Simulation summary

We ran rVV10 on C8H2Cl4O4 in C2/m, no. 12 (external pressure of 1.5 GPa) and found that its atomic volume is 12.9 Å³/atom.
When V7Ru in I4/mmm, no. 139 is calculated with optB86b-vdW+SOC, the near-Fermi-level density of states (DOS, window half-width ≈ 0.2 eV) is 1.119 states/eV per atom.
When Pcca BiGaO3(100) on I-42d SiO2(110) is calculated with r2SCAN+rVV10, the shortest distance across the interface is 1.62 Å.
When a neutral mercury vacancy defect (site 3 of 3) in ordered Cd0.2Hg0.6Zn0.2S in Cm, no. 8 (vs. pure elements, 30 atoms/cell) is calculated with DFT-PBEsol, the E_form is 2.47 eV.